crystal; symmetry; theory; calculated band-gap energy [eV]
NiAlTeO6; Pc, No. 7; r²SCANh; 1.28